DFT results

Calculations on CaAlSiN3 in P21 with HSE06 yield a lowest optical phonon at the zone centre (negative if imaginary) of 184.8 cm⁻¹. With r2SCAN shifted to the HSE06 gap, we obtain for the Sc-Ta-Rh-Bi compound ScTaRh2Bi2 in Pmn21, no. 31 a refractive index at long wavelengths of 4.20, an electronic permittivity of 17.7, a refractive index at 589 nm of 5.40, a birefringence at long wavelengths of 0.003, a birefringence at 589 nm of 0.086 and an onset of direct absorption at 1 per μm of 1.25 eV. Calculations on RbPtS2O8 in P-1, no. 2 (at a temperature of 300 K) with r2SCAN yield a lattice thermal conductivity (a) of 2.8 W/(m K), a lattice thermal conductivity (b) of 0.73 W/(m K) and a lattice thermal conductivity (c) of 1.0 W/(m K). With r2SCAN, we obtain for Ti2CrB6 (titanium chromium boride) in P6/mmm, no. 191 a volume of 8.3 Å³ per atom. With r2SCAN+rVV10, we obtain for Ba6RhN (barium rhodium nitride) in C2/m, no. 12 a field gradient's asymmetry (Rh) of 0.96 and a field gradient's asymmetry (N) of 0.76. With r2SCAN with HSE06 band edges, we obtain for O_{i} in Ca5B3O9F in Cm, no. 8 a zero phonon line (electron capture at charge 0) of 3.68 eV and a relaxation energy (electron capture at charge 0) of 4.27 eV. With r2SCAN, we obtain for pseudo-hollandite Cr5TlS8 an energy above hull of 0.0 meV/atom, a cohesive energy of 4.10 eV/atom, a density of 4.61 g/cm³ and a formation energy with spin-orbit coupling of -1.003 eV/atom. Calculations on CaBiGaO5 (calcium bismuth gallium oxide) in C2/c, no. 15 with r2SCAN + SOC yield a valence spin splitting of 0.00 meV, a valence spin splitting coefficient α of 0.00 eV Å, a conduction spin splitting of 0.00 meV and a conduction spin splitting coefficient α of 0.00 eV Å.